Computed values

ordered PbZr<sub>0.5</sub>Ti<sub>0.5</sub>O<sub>3</sub> (space group Cm, monoclinic) was studied in DFT-r2SCAN (remark: signs depend on the cell's orientation), where its piezoelectric tensor component e<sub>31</sub> equals 3.86 C m⁻², its piezoelectric tensor component e<sub>32</sub> equals -1.30 C m⁻², its piezoelectric tensor component e<sub>33</sub> equals -6.59 C m⁻² and its piezoelectric tensor component e<sub>35</sub> equals 3.77 C m⁻².

Within DFT-r2SCAN, Al<sub>3</sub>ZnY<sub>2</sub> (space group P6<sub>3</sub>/mmc, hexagonal) is found to have an absorption cross section per unit volume of a small sphere in water from 400 to 700 nm of 13 μm²/μm³ and an absorption cross section per unit volume of a small sphere in water from 700 to 1350 nm of 6.0 μm²/μm³.

PdLa<sub>2</sub>Te<sub>3</sub> (space group Pnma, orthorhombic) was studied in DFT-HSE06, where its computed smallest direct gap equals 0.67 eV, its computed fundamental gap including spin–orbit effects equals 0.59 eV and its computed direct band gap with SOC equals 0.62 eV.

Within DFT-r2SCAN, GaMgF<sub>6</sub> (space group Fm-3m, cubic) is found to have an unscreened free-carrier plasma energy ħω_p of 1.55 eV, a lowest-energy plasmon of 1.58 eV, an optical transparency window width ΔE above the plasmon of 10.75 eV, a solar absorptivity of the opaque material of 80 %, a luminous transmittance of a 10 nm thick film of 100 % and an average interband ε₂ between 800 and 2500 nm of 0.83.

Within DFT-r2SCAN, the (100) surface of YScN2 (space group P4/mmm) (ending in half a plane of YN over ScN, from the bulk band edges) is found to have a surface EA of 2.40 eV.

Within DFT-r2SCAN, GaPt<sub>8</sub>Si<sub>2</sub> (space group C2/m, monoclinic) is found to have a DOS at the Fermi level (SOC included) of 0.37 per eV per atom.

Sn<sub>2</sub>CdPb<sub>2</sub>S<sub>5</sub> (space group R-3m, rhombohedral) was studied in DFT-r2SCAN, where its harmonic mean of the directional hole effective masses equals 0.220 m0.

The (110) surface of Zn2PAt (space group I-42d) (6.3 Å film) was studied in HSE12, where its surface EA equals 3.44 eV.

Holes trapped by the film itself in a-AlN (avg. over sites) was studied in DFT-HSE06 (remark: this method failed its lab check in oxides; a learned potential made the glass), where its effective U for charge state +1 equals 0.08 eV.

La3Y13O24 (space group C2) was studied in DFT-HSE06, where its optical permittivity ε<sub>opt</sub> equals 3.60, its index of refraction equals 1.90, its birefringence Δn equals 0.003, its normal-incidence reflectivity from ε<sub>∞</sub> equals 0.096 and its electronic polarizability equals 68.9 Å³ per formula unit.

Within DFT-HSE06, MoZn<sub>3</sub>N<sub>4</sub>(001) surface (space group Pmn2<sub>1</sub>, orthorhombic) (N termination above Zn<sub>3</sub>Mo, from the bulk band edges) is found to have a surface ionisation energy of 7.75 eV.

Mg on Al's site in Ba2YAlSe5 (space group P-1) (in the growth that favours it most) was studied in r2SCAN+rVV10 with HSE06 band edges (remark: further charges may be stable), where its defect formation energy ΔH<sub>D</sub>,q (q = +1, E<sub>F</sub> = E<sub>V</sub>) equals 1.29 eV, its defect formation energy ΔH<sub>D</sub>,q (q = 0, E<sub>F</sub> = E<sub>V</sub>) equals 0.91 eV and its defect formation energy ΔH<sub>D</sub>,q (q = -1, E<sub>F</sub> = E<sub>V</sub>) equals 1.59 eV.

Within DFT-r2SCAN, Tl<sub>3</sub>CdNa<sub>4</sub> (space group P-4m2, tetragonal) is found to have a V/N of 25.4 Å^3/atom.

Within r2SCAN+rVV10, Bi<sub>3</sub>Pd<sub>2</sub>Sr<sub>2</sub> (space group Cmcm, orthorhombic) is found to have a magnetic moment per atom of 0.00 μ_B/atom.

Within r2SCAN+U, V<sub>2</sub>Co<sub>2</sub>BaO<sub>8</sub> (space group R-3, rhombohedral) is found to have a Ba-site V<sub>zz</sub> of 2.15 ×10²¹ V/m², an EFG asymmetry (Ba) of 0.00, an absolute value of eQV_zz/h at the barium nucleus of 12.3 MHz, a highest nuclear quadrupole resonance frequency of barium of 6.13 MHz, a Co-site V<sub>zz</sub> of 10.3 ×10²¹ V/m² and an EFG asymmetry (Co) of 0.00.

Hf3TiN (space group C2/m) was studied in DFT-r2SCAN, where its Hf 5d orbital occupancy per atom equals 2.9, its band center ε_5d − E<sub>F</sub> of occupied Hf states equals -1.60 eV, its Ti 3d orbital occupancy per atom equals 2.7, its band center ε_3d − E<sub>F</sub> of occupied Ti states equals -1.52 eV, its N 2p orbital occupancy per atom equals 4.1 and its band center ε_2p − E<sub>F</sub> of occupied N states equals -5.28 eV.